DFT results

crystal	space group	functional	result
YPdSn	P-62m	DFT-r2SCAN	energy above hull (E_hull) 5 meV atom⁻¹; atomization energy per atom 4.81 eV/atom; density of states at the Fermi energy 0.33 per eV per atom; bare linear specific-heat coefficient γb 2.34 mJ/(mol K²); calculated density 8.00 g/cm3; E_form (SOC) -0.981 eV/atom
triclinic hafnium iridium nitride (Hf6IrN)	P-1, triclinic	DFT-r2SCAN	energy above hull (E_hull) 94 meV atom⁻¹; atomization energy per atom 7.00 eV/atom; density of states at the Fermi energy 0.46 per eV per atom; bare linear specific-heat coefficient γb 8.72 mJ/(mol K²); calculated density 14.22 g/cm3; E_form (SOC) -0.742 eV/atom
tetragonal Rh2Ga intermetallic	I4/mmm, tetragonal	DFT-r2SCAN	energy above hull (E_hull) 78 meV atom⁻¹; atomization energy per atom 4.98 eV/atom; density of states at the Fermi energy 1.19 per eV per atom; bare linear specific-heat coefficient γb 8.46 mJ/(mol K²); calculated density 11.13 g/cm3
tetragonal La2PdZn3Al4 intermetallic	P-4m2, tetragonal	DFT-r2SCAN	energy above hull (E_hull) 36 meV atom⁻¹; atomization energy per atom 3.65 eV/atom; density of states at the Fermi energy 0.41 per eV per atom; bare linear specific-heat coefficient γb 9.6 mJ/(mol K²); calculated density 5.75 g/cm3
hexagonal Yb5Pt3 intermetallic	P63/mcm, hexagonal	DFT-r2SCAN	energy above hull (E_hull) 3 meV atom⁻¹; atomization energy per atom 4.46 eV/atom; density of states at the Fermi energy 1.00 per eV per atom; bare linear specific-heat coefficient γb 18.80 mJ/(mol K²); calculated density 12.78 g/cm3; E_form (SOC) -1.072 eV/atom
tetragonal V2NiRh5 intermetallic	I4/mmm, tetragonal	DFT-r2SCAN	energy above hull (E_hull) 26 meV atom⁻¹; atomization energy per atom 5.51 eV/atom; density of states at the Fermi energy 0.59 per eV per atom; bare linear specific-heat coefficient γb 11.12 mJ/(mol K²); calculated density 10.7 g/cm3
orthorhombic ordered Mg0.5Zn2.5Pd	Pbam, orthorhombic	DFT-r2SCAN	energy above hull (E_hull) 46 meV atom⁻¹; atomization energy per atom 2.53 eV/atom; density of states at the Fermi energy 0.28 per eV per atom; bare linear specific-heat coefficient γb 2.68 mJ/(mol K²); calculated density 8.14 g/cm3
tetragonal calcium rhodium antimonide (Ca5Rh2Sb)	I4/mcm, tetragonal	DFT-r2SCAN	energy above hull (E_hull) 0.0 meV atom⁻¹; atomization energy per atom 3.62 eV/atom; density of states at the Fermi energy 0.44 per eV per atom; bare linear specific-heat coefficient γb 8.24 mJ/(mol K²); calculated density 4.07 g/cm3; E_form (SOC) -0.635 eV/atom
cubic LaYZnGa intermetallic	F-43m, cubic	DFT-r2SCAN	energy above hull (E_hull) 48 meV atom⁻¹; atomization energy per atom 3.59 eV/atom; density of states at the Fermi energy 0.74 per eV per atom; bare linear specific-heat coefficient γb 7.00 mJ/(mol K²); calculated density 6.08 g/cm3
tetragonal ordered Zr0.8Ti0.2Rh	P4/mmm, tetragonal	DFT-r2SCAN	energy above hull (E_hull) 98 meV atom⁻¹; atomization energy per atom 6.25 eV/atom; density of states at the Fermi energy 1.11 per eV per atom; bare linear specific-heat coefficient γb 5.26 mJ/(mol K²); calculated density 9.05 g/cm3
tetragonal NbAuAl2 intermetallic	P4/mmm, tetragonal	DFT-r2SCAN	energy above hull (E_hull) 38 meV atom⁻¹; atomization energy per atom 4.71 eV/atom; density of states at the Fermi energy 0.30 per eV per atom; bare linear specific-heat coefficient γb 2.80 mJ/(mol K²); calculated density 8.87 g/cm3; E_form (SOC) -0.474 eV/atom
orthorhombic CaPd2Zn5 intermetallic	Immm, orthorhombic	DFT-r2SCAN	energy above hull (E_hull) 100 meV atom⁻¹; atomization energy per atom 2.59 eV/atom; density of states at the Fermi energy 0.36 per eV per atom; bare linear specific-heat coefficient γb 6.72 mJ/(mol K²); calculated density 6.89 g/cm3
tetragonal La2Rh4AuSn3 intermetallic	P-4m2, tetragonal	DFT-r2SCAN	energy above hull (E_hull) 65 meV atom⁻¹; atomization energy per atom 5.01 eV/atom; density of states at the Fermi energy 0.50 per eV per atom; bare linear specific-heat coefficient γb 11.9 mJ/(mol K²); calculated density 9.61 g/cm3; E_form (SOC) -0.729 eV/atom
monoclinic Sr5Ir2Zn5 intermetallic	C2/m, monoclinic	DFT-r2SCAN	energy above hull (E_hull) 48 meV atom⁻¹; atomization energy per atom 2.82 eV/atom; density of states at the Fermi energy 0.49 per eV per atom; bare linear specific-heat coefficient γb 13.9 mJ/(mol K²); calculated density 5.86 g/cm3; E_form (SOC) -0.262 eV/atom
trigonal potassium manganese technetium oxide (KMnTc2O8)	P-3m1, trigonal	DFT-r2SCAN	energy above hull (E_hull) 115 meV atom⁻¹; atomization energy per atom 5.01 eV/atom; density of states at the Fermi energy 0.42 per eV per atom; bare linear specific-heat coefficient γb 11.8 mJ/(mol K²); calculated density 3.44 g/cm3
tetragonal TiZn intermetallic	P4/mmm, tetragonal	DFT-r2SCAN	energy above hull (E_hull) 0.0 meV atom⁻¹; atomization energy per atom 3.34 eV/atom; density of states at the Fermi energy 0.50 per eV per atom; bare linear specific-heat coefficient γb 2.38 mJ/(mol K²); calculated density 6.12 g/cm3
tetragonal Pt2CuZn5 intermetallic	I4/mmm, tetragonal	DFT-r2SCAN	energy above hull (E_hull) 101 meV atom⁻¹; atomization energy per atom 3.15 eV/atom; density of states at the Fermi energy 0.30 per eV per atom; bare linear specific-heat coefficient γb 5.76 mJ/(mol K²); calculated density 11.76 g/cm3; E_form (SOC) -0.299 eV/atom
tetragonal ordered Fe3Ge0.5Si0.5	P4/mmm, tetragonal	DFT-r2SCAN	energy above hull (E_hull) 8 meV atom⁻¹; atomization energy per atom 4.71 eV/atom; density of states at the Fermi energy 0.39 per eV per atom; bare linear specific-heat coefficient γb 3.68 mJ/(mol K²); calculated density 7.55 g/cm3
hexagonal RuSn6Bi2 intermetallic	P-62m, hexagonal	r2SCAN+rVV10	energy above hull (E_hull) 119 meV atom⁻¹; atomization energy per atom 3.58 eV/atom; density of states at the Fermi energy 0.48 per eV per atom; bare linear specific-heat coefficient γb 10.26 mJ/(mol K²); calculated density 8.63 g/cm3; E_form (SOC) 0.054 eV/atom
orthorhombic titanium manganese boride (Ti2MnB2)	Immm, orthorhombic	DFT-r2SCAN	energy above hull (E_hull) 79 meV atom⁻¹; atomization energy per atom 5.66 eV/atom; density of states at the Fermi energy 0.41 per eV per atom; bare linear specific-heat coefficient γb 4.85 mJ/(mol K²); calculated density 5.51 g/cm3
orthorhombic NaSiP	Cmcm, orthorhombic	DFT-r2SCAN	energy above hull (E_hull) 43 meV atom⁻¹; atomization energy per atom 3.44 eV/atom; density of states at the Fermi energy 0.05 per eV per atom; bare linear specific-heat coefficient γb 0.36 mJ/(mol K²); calculated density 2.27 g/cm3
tetragonal V5W4Cr intermetallic	P4/mmm, tetragonal	DFT-r2SCAN	energy above hull (E_hull) 25 meV atom⁻¹; atomization energy per atom 5.91 eV/atom; density of states at the Fermi energy 0.82 per eV per atom; bare linear specific-heat coefficient γb 19.4 mJ/(mol K²); calculated density 12.27 g/cm3; E_form (SOC) -0.034 eV/atom
monoclinic La3Mg2Ag4 intermetallic	C2/m, monoclinic	DFT-r2SCAN	energy above hull (E_hull) 30 meV atom⁻¹; atomization energy per atom 3.21 eV/atom; density of states at the Fermi energy 0.60 per eV per atom; bare linear specific-heat coefficient γb 12.69 mJ/(mol K²); calculated density 6.49 g/cm3
orthorhombic lanthanum iridium copper silicide (La2Ir2CuSi3)	Amm2, orthorhombic	DFT-r2SCAN	energy above hull (E_hull) 0.0 meV atom⁻¹; atomization energy per atom 5.96 eV/atom; density of states at the Fermi energy 0.47 per eV per atom; bare linear specific-heat coefficient γb 8.88 mJ/(mol K²); calculated density 8.94 g/cm3; E_form (SOC) -0.953 eV/atom